Q: What does r2SCAN meta-GGA give for Hf2TiSb in I4/mcm?
A: The spin polarisation of the current, negative for the minority spin is 6 %, the lowest plasma frequency of any direction is 1.83 eV, the highest plasma frequency of any direction is 3.93 eV, the resistivity times mean free path is 19.8 10⁻¹⁶ Ω m², the resistivity times mean free path, along the best axis is 9.8 10⁻¹⁶ Ω m² and the resistivity times mean free path, along the worst axis is 40.1 10⁻¹⁶ Ω m².

Q: What does r2SCAN meta-GGA give for Hf3TcCl2 in P4mm?
A: The spin polarisation of the current, negative for the minority spin is 0.0 %.

Task: estimate the r2SCAN meta-GGA result for RuP3 in Pnma.
Answer: spin polarisation of the current, negative for the minority spin 0.0 %, lowest plasma frequency of any direction 1.73 eV, highest plasma frequency of any direction 2.62 eV, resistivity times mean free path 26.3 10⁻¹⁶ Ω m², resistivity times mean free path, along the best axis 17.7 10⁻¹⁶ Ω m² and resistivity times mean free path, along the worst axis 41.2 10⁻¹⁶ Ω m²

Q: What does r2SCAN+rVV10 give for KScI3 in P63/mmc?
A: The spin polarisation of the current, negative for the minority spin is 0.0 %, the root-mean-square Fermi velocity is 3.35 10⁵ m/s, the lowest plasma frequency of any direction is 0.80 eV, the resistivity times mean free path is 66.9 10⁻¹⁶ Ω m², the resistivity times mean free path, along the best axis is 32.0 10⁻¹⁶ Ω m² and the resistivity times mean free path, along the worst axis is 147.4 10⁻¹⁶ Ω m².

Q: What does r2SCAN meta-GGA give for WCoP in Pnma?
A: The spin polarisation of the current, negative for the minority spin is 0.0 %, the lowest plasma frequency of any direction is 1.81 eV, the highest plasma frequency of any direction is 3.11 eV, the resistivity times mean free path is 22.1 10⁻¹⁶ Ω m², the resistivity times mean free path, along the best axis is 14.8 10⁻¹⁶ Ω m² and the resistivity times mean free path, along the worst axis is 43.9 10⁻¹⁶ Ω m².

Q: What does r2SCAN+rVV10 give for NaLi2NiGe3 in Cmcm?
A: The spin polarisation of the current, negative for the minority spin is 0.0 %, the root-mean-square Fermi velocity is 5.19 10⁵ m/s, the lowest plasma frequency of any direction is 1.33 eV, the resistivity times mean free path is 30.0 10⁻¹⁶ Ω m², the resistivity times mean free path, along the best axis is 11.8 10⁻¹⁶ Ω m² and the resistivity times mean free path, along the worst axis is 151.0 10⁻¹⁶ Ω m².

Q: What does r2SCAN+rVV10 give for Pt2SbTe2 in R3m?
A: The spin polarisation of the current, negative for the minority spin is 0.0 %, the root-mean-square Fermi velocity is 5.14 10⁵ m/s, the lowest plasma frequency of any direction is 2.29 eV, the resistivity times mean free path is 26.7 10⁻¹⁶ Ω m², the resistivity times mean free path, along the best axis is 21.9 10⁻¹⁶ Ω m² and the resistivity times mean free path, along the worst axis is 48.2 10⁻¹⁶ Ω m².

Q: What does r2SCAN+rVV10 give for YTl2O in P4/nmm?
A: The spin polarisation of the current, negative for the minority spin is 0.0 %, the root-mean-square Fermi velocity is 10.09 10⁵ m/s, the lowest plasma frequency of any direction is 1.06 eV, the resistivity times mean free path is 16.7 10⁻¹⁶ Ω m², the resistivity times mean free path, along the best axis is 11.4 10⁻¹⁶ Ω m² and the resistivity times mean free path, along the worst axis is 246.5 10⁻¹⁶ Ω m².

Task: estimate the r2SCAN+rVV10 result for TiW2NiB3 in C2/m.
Answer: spin polarisation of the current, negative for the minority spin 0.0 %, root-mean-square Fermi velocity 3.04 10⁵ m/s, lowest plasma frequency of any direction 2.92 eV, resistivity times mean free path 16.1 10⁻¹⁶ Ω m², resistivity times mean free path, along the best axis 14.3 10⁻¹⁶ Ω m² and resistivity times mean free path, along the worst axis 18.4 10⁻¹⁶ Ω m²

Task: estimate the r2SCAN meta-GGA result for SrPtN in P4/mmm.
Answer: spin polarisation of the current, negative for the minority spin 0.0 %

Q: What does r2SCAN meta-GGA give for YAlGe in Cmcm?
A: The spin polarisation of the current, negative for the minority spin is 0.0 %, the lowest plasma frequency of any direction is 3.38 eV, the highest plasma frequency of any direction is 4.76 eV, the resistivity times mean free path is 21.1 10⁻¹⁶ Ω m², the resistivity times mean free path, along the best axis is 15.3 10⁻¹⁶ Ω m² and the resistivity times mean free path, along the worst axis is 30.0 10⁻¹⁶ Ω m².

Q: What does r2SCAN+rVV10 give for Li2IrPt in R-3m?
A: The spin polarisation of the current, negative for the minority spin is 0.0 %, the root-mean-square Fermi velocity is 7.17 10⁵ m/s, the lowest plasma frequency of any direction is 1.12 eV, the resistivity times mean free path is 9.3 10⁻¹⁶ Ω m², the resistivity times mean free path, along the best axis is 6.3 10⁻¹⁶ Ω m² and the resistivity times mean free path, along the worst axis is 200.2 10⁻¹⁶ Ω m².

Task: estimate the r2SCAN+rVV10 result for MoPo2Se2 in P-6m2.
Answer: spin polarisation of the current, negative for the minority spin 0.0 %, root-mean-square Fermi velocity 11.47 10⁵ m/s, lowest plasma frequency of any direction 0.67 eV, resistivity times mean free path 15.4 10⁻¹⁶ Ω m², resistivity times mean free path, along the best axis 10.3 10⁻¹⁶ Ω m² and resistivity times mean free path, along the worst axis 570.6 10⁻¹⁶ Ω m²

Task: estimate the r2SCAN meta-GGA result for LaW3O9 in P4/mmm.
Answer: spin polarisation of the current, negative for the minority spin 0.0 %, lowest plasma frequency of any direction 1.36 eV, highest plasma frequency of any direction 4.38 eV, resistivity times mean free path 20.5 10⁻¹⁶ Ω m², resistivity times mean free path, along the best axis 14.4 10⁻¹⁶ Ω m² and resistivity times mean free path, along the worst axis 131.7 10⁻¹⁶ Ω m²

Q: What does r2SCAN meta-GGA give for SrAg4Cd in P-6m2?
A: The spin polarisation of the current, negative for the minority spin is 0.0 %, the lowest plasma frequency of any direction is 4.88 eV, the highest plasma frequency of any direction is 8.11 eV, the resistivity times mean free path is 13.4 10⁻¹⁶ Ω m², the resistivity times mean free path, along the best axis is 7.9 10⁻¹⁶ Ω m² and the resistivity times mean free path, along the worst axis is 20.8 10⁻¹⁶ Ω m².

Task: estimate the r2SCAN+rVV10 result for BaGe3 in P63/mmc.
Answer: spin polarisation of the current, negative for the minority spin 0.0 %, root-mean-square Fermi velocity 10.71 10⁵ m/s, lowest plasma frequency of any direction 2.58 eV, resistivity times mean free path 17.8 10⁻¹⁶ Ω m², resistivity times mean free path, along the best axis 8.0 10⁻¹⁶ Ω m² and resistivity times mean free path, along the worst axis 45.3 10⁻¹⁶ Ω m²